First-principles data

When Pd3Cu7 in C2/m is calculated with r2SCAN (remark: metallic, and in good metals electrons carry most of the heat), the bulk over shear modulus is 3.18, the longitudinal sound speed is 4.89 km/s, the transverse sound speed is 2.30 km/s, the mean sound speed is 2.59 km/s, the Debye temperature is 332 K and the minimum lattice thermal conductivity is 0.98 W/(m K).